Calculations on TiMnAu₄ (space group C2/m) with optPBE-vdW yield a unit cell volume (12 atoms) of 208.1 Å³. With r²SCAN+U, we obtain for CsNpSbO₆ (space group Imma) a volume of the unit cell (Z = 4) of 613.4 Å³ and a volume per atom of 17.04 Å³. With rigid-ion Morse (force field), we obtain for Ca2SnO4 (space group Pbam) a cell volume (14 atoms) of 184.3 Å³ and a volume per atom of 13.16 Å³. With r²SCAN, we obtain for Pr₄MnFe₃Si₄ (space group P4̄m2) a conventional cell volume of 244.0 Å³, a number of formula units Z of 1 and a volume per atom of 20.33 Å³. Calculations on InAlSeTe (space group P3m1) with LDA yield a unit cell volume of 228.1 Å³ and a number of formula units Z of 2. Calculations on Sr₂AgSn₃ (space group Cm) with HSE yield a cell volume V (12 atoms) of 350.8 Å³. With PET-OMat-S (machine-learned potential), we obtain for CsCl-type AlCo a conventional cell volume (Z = 1) of 23.18 Å³ and a volume per atom of 11.59 Å³. Calculations on La₂Mn₂O₇ (space group Fd3̄m) with GGA-PBEsol yield a volume of the unit cell (88 atoms) of 1059 Å³. With r²SCAN, we obtain for Pd3AuBi8 (space group R-3) a unit cell volume (hexagonal axes, 36 atoms) of 953.3 Å³. With r²SCAN, we obtain for Nb₃N₅ (space group Cmcm) a unit cell volume (32 atoms) of 410.9 Å³. With HSE, we obtain for NbRhNi2 (space group P4/mmm) a unit-cell volume of 51.00 Å³, a number of atoms in the cell of 4 and a volume per atom of 12.75 Å³. With r²SCAN+rVV10, we obtain for Na2Li3Hg2Bi5 (space group P3m1) a cell volume of 307.4 Å³ and a number of formula units Z of 1.